1. AsPdRh in P-62m: DFT (r2SCAN) elastic constant (C11) 266 GPa, elastic constant (C12) 184 GPa, elastic constant (C13) 152 GPa, elastic constant (C33) 224 GPa, elastic constant (C44) 78.1 GPa
2. cubic KBr(100)/orthorhombic Ag3PS4(100): r2SCAN+rVV10 work of separation 0.314 J/m², shortest distance across 2.65 Å, interface dipole -0.940 eV